Simulation summary

## NaErSe2 (R-3m, rhombohedral)
DFT-r2SCAN results
strongest IR peak position: 141 cm⁻¹
intensity of the strongest infrared line: 539 km/mol
sum of infrared (IR) band intensities: 868 km/mol
max. polar LO freq.: 222 cm⁻¹

## CaLa2SiN (P4/mmm)
DFT-r2SCAN results
2p-projected electron count per N site in the occupied bands: 4.1
barycentre of the filled part of the N 2p band referenced to the Fermi energy: -3.35 eV

## Sc2SiS (R-3m, rhombohedral), electrons in the conduction band
HSE06 with spin–orbit coupling results
Seebeck coefficient at 600 K and a carrier concentration of 1e+18 cm⁻³: -8 uV/K
Seebeck coefficient at 600 K and a carrier concentration of 1e+19 cm⁻³: -8 uV/K
Seebeck coefficient at 600 K and a carrier concentration of 1e+20 cm⁻³: -9 uV/K
Seebeck coefficient at 600 K and a carrier concentration of 1e+21 cm⁻³: -11 uV/K

## Mg3Zn4Al2 (C2/m)
DFT-r2SCAN results
nearest-neighbour Zn–Zn distance: 2.53 Å
Zn–Al nearest-neighbor distance: 2.55 Å
Mg–Zn nearest-neighbor distance: 2.81 Å